C8H8Br2N2OSTe in #2 was studied in r2SCAN+rVV10, where its first-neighbor distance r(C–H) equals 1.08 Å, its first-neighbor distance r(C–N) equals 1.31 Å, its nearest-neighbour C–C distance equals 1.36 Å, its first-neighbor distance r(O–S) equals 1.52 Å, its first-neighbor distance r(C–Br) equals 1.89 Å and its first-neighbor distance r(N–Te) equals 2.00 Å.
Within DFT (r2SCAN), alpha-BP3N6 is found to have a first-neighbor distance r(B–N) of 1.55 Å and a first-neighbor distance r(P–N) of 1.55 Å.
In2Ag3Sc4 in #12 was studied in DFT (r2SCAN), where its nearest-neighbour Ag–Ag distance equals 2.72 Å, its first-neighbor distance r(Sc–Ag) equals 2.86 Å and its first-neighbor distance r(Ag–In) equals 2.95 Å.
AgMg2Sc in #63 was studied in DFT (r2SCAN), where its first-neighbor distance r(Mg–Ag) equals 2.79 Å and its first-neighbor distance r(Sc–Ag) equals 2.88 Å.
Within r2SCAN+rVV10, C16H18ClNO in P-1 is found to have a first-neighbor distance r(C–H) of 1.08 Å, a first-neighbor distance r(C–O) of 1.21 Å, a nearest-neighbour C–C distance of 1.37 Å, a first-neighbor distance r(C–N) of 1.38 Å and a first-neighbor distance r(C–Cl) of 1.75 Å.
Within r2SCAN+U, V4FeCoO12 in #1 is found to have a first-neighbor distance r(V–O) of 1.64 Å, a first-neighbor distance r(Co–O) of 2.03 Å and a first-neighbor distance r(Fe–O) of 2.04 Å.
Within DFT (r2SCAN), V8TaZr3 in #160 is found to have a nearest-neighbour V–V distance of 2.54 Å, a first-neighbor distance r(Zr–V) of 2.95 Å and a first-neighbor distance r(Ta–V) of 2.96 Å.
Co2Tl3F7 in #5 was studied in r2SCAN+U+rVV10, where its first-neighbor distance r(Co–F) equals 2.01 Å and its first-neighbor distance r(Tl–F) equals 2.69 Å.